DFT results

* CaMo₂O₄ [I4₁/amd]: r²SCAN conventional cell volume 338.4 Å³, number of formula units Z 4
* Sr2CaH6 [P-62m]: r²SCAN unit cell volume (Z = 1) 122.0 Å³
* Sn₇Si [P-43m]: PET-MAD-S 1.6 (machine-learned potential) volume of the conventional unit cell (8 atoms) 266.6 Å³
* LuInCl2Br4 [C2]: SevenNet-l3i5+D3(BJ) (machine-learned potential) cell volume V 493.1 Å³, number of formula units Z 2
* K₂HgCoO₄ [C2]: r2SCAN+U unit cell volume 267.2 Å³, number of formula units Z 2
* Tl₃Bi₃Te₅Se [Cm]: GGA-PBEsol unit cell volume 801.5 Å³, number of atoms in the cell 24
* Ca₆FeCrN₆ [R3]: r²SCAN unit-cell volume (hexagonal axes, Z = 3) 652.3 Å³
* FeB-type titanium monosilicide: GGA-PBE volume of the unit cell 119.8 Å³, number of formula units Z 4, volume per atom 14.98 Å³
* GeV₂O₇ [Pa-3]: HSE06 unit cell volume 585.6 Å³, number of formula units Z 4, volume per atom 14.64 Å³
* Sr₂NbSnO₆ [C2/m]: GGA-PBE unit cell volume (Z = 2) 284.7 Å³
* Sn₄SSeTe₂ [Pm]: LDA unit-cell volume 220.9 Å³, number of formula units Z 1
* CaLa₂Cu₂O₆ [I4/mmm]: r²SCAN cell volume V 280.5 Å³, number of formula units Z 2
* Ba₂LaTaO₆ [R-3]: GGA-PBEsol volume of the unit cell (hexagonal axes) 479.8 Å³, number of formula units Z 3
* La₂MgZn₂ [P4/mbm]: r²SCAN unit cell volume (10 atoms) 270.1 Å³
* NiCu3 [Pmmm]: EAM (force field) volume of the unit cell (Z = 1) 46.44 Å³, volume per atom 11.61 Å³
* PbCdTe₂ [P4/mmm]: PET-OMat-S (machine-learned potential) volume of the conventional unit cell (8 atoms) 239.3 Å³